Computed values

r²SCAN+rVV10 run on La2ZnRhSe6 in P1, ISPIN = 1 finished: E_f = -1.41 eV/atom
r²SCAN+rVV10 run on Cs3Nb2I9 in P6_3/mmc finished: average QTAIM charge of Cs = 0.83 e, average QTAIM charge of Nb = 1.37 e, average QTAIM charge of I = -0.58 e
HSE06 run on Zn2SiO4 (zinc silicate) in I-42m, (100) face, terminated by 2 O over Zn2Si, from the bulk band edges finished: surface electron affinity (EA) = 4.98 eV
BEEF-vdW run on KAl3(SO4)2(OH)6 in R-3m finished: lattice parameter along the a axis = 7.089 angstrom, lattice constant c = 17.988 angstrom [expt.: a = 6.983, c = 17.334 Å (alunite, synthesized at 250 C, 104% of stoichiometric water)]
rVV10 run on Sn2TiS2Se4 in P3m1 finished: lowest Γ-point phonon frequency excluding acoustic modes (imaginary reported as negative) = -60.82 cm^-1
HSE06 with spin–orbit coupling run on AgSbTe2 (silver antimony telluride) in R-3m finished: ni(300 K) = 1.7e+20 per cm³, ni(600 K) = 2.3e+20 per cm³, ni(900 K) = 3.1e+20 per cm³
r²SCAN+rVV10 run on Cs4Ti3S14 in C2/c finished: electron density-of-states effective mass = 4.7 m_0, conduction-band effective DOS at 300 K = 2.6e+20 per cm³, CB1–CB2 separation = 0.08 eV, mh* = 1.3 m_0, m*_DOS,h = 2.9 m_0, effective density of states in the valence band at 300 K = 1.2e+20 per cm³
r2SCAN run on BaCuInSn2 in Imm2 finished: number of 5p electrons per indium atom in filled states = 2.2, band center ε_5p − EF of occupied In states = -3.05 eV, number of 5s electrons per tin atom in filled states = 1.5, band center ε_5s − EF of occupied Sn states = -7.24 eV, number of 5p electrons per tin atom in filled states = 3.0, band center ε_5p − EF of occupied Sn states = -2.76 eV